Calculated properties

monoclinic Ca2 Ga3 Rh2 in C2/m
functional: r2SCAN meta-GGA
remark: metallic, and in good metals electrons carry most of the heat
B/G: 2.09
longitudinal speed of sound: 4.62 km s⁻¹
transverse sound velocity: 2.49 km s⁻¹
Debye velocity: 2.78 km s⁻¹
θ_D: 308 K
glass limit of κ_lat: 0.74 W m-1 K-1

ZnSe(100) [F-43m] on top of CdSnP2(100) [I-42d], coincidence cell 3
functional: r²SCAN+rVV10 with dielectric-dependent hybrid r²SCAN band edges
remark: not checked against measurements
valence-band edge of ZnSe above that of CdSnP2: -0.36 eV
conduction-band edge of ZnSe above that of CdSnP2: 1.10 eV

TmTl(100) [Pm-3m]/AcOBr(001) [P4/nmm]
functional: r²SCAN+rVV10
smallest cross-interface atomic separation: 2.81 Å
interface dipole: 0.47 eV

monoclinic As4 Mo3 Ti1 in Pm, (011) facet
functional: r2SCAN meta-GGA
remark: on the second side of (011), next to Mo and Ti
E_a(H2O* dissociation, r2SCAN): 0.58 eV
DFT-r2SCAN transition-state energy for bond cleavage in H2O: -0.389 eV
E_ads(dissociated H2O, adjacent fragments, r2SCAN): -1.59 eV

Zr2CS in R3m
functional: PET-OMat-S (machine-learned potential)
elastic constant C44: 134.5 GPa
ν_H: 0.218
polycrystalline longitudinal sound velocity: 7.183 km s⁻¹
v_t (polycrystal): 4.311 km s⁻¹
Θ_D (elastic): 569.7 K

PtGeS3 in C2/m, holes
functional: r²SCAN + SOC
thermopower S with 1e+18 carriers/cm³ at 300 K: 525 uV/K
thermopower S with 1e+19 carriers/cm³ at 300 K: 328 uV/K

cubic Al4 Ta1 Zr1 in F-43m
functional: r2SCAN meta-GGA
bulk modulus K: 140 GPa

cubic Ba2 Ge1 O6 Zr1 in Fm-3m, electrons in the conduction band
functional: HSE06 + SOC
maximum power factor divided by relaxation time at 300 K with a Seebeck coefficient magnitude of at least 100 μV/K: 18 ×10¹⁰ W/(m K² s)

KEuS2 in R-3m
functional: r²SCAN+rVV10
σ_abs/V for a small spherical nanoparticle in water at λ = 400–700 nm: 5.7 μm²/μm³
σ_abs/V for a small spherical nanoparticle in water at λ = 700–1350 nm: 6.1 μm²/μm³

tetragonal Ca1 Ga1 Ir2 Ti1 in I-4m2
functional: r2SCAN meta-GGA
number of electrons in occupied 4p states per Ga atom: 2.4
occupied Ga 4p band centre relative to E_F: -3.60 eV

trigonal Bi1 Cs3 S9 U2 in P-3m1
functional: r²SCAN+rVV10
calculated band-gap energy: 0.74 eV

trigonal Ga1 Mo2 O8 Tl1 in P-3m1
functional: r2SCAN meta-GGA
volume: 17.0 Å³/atom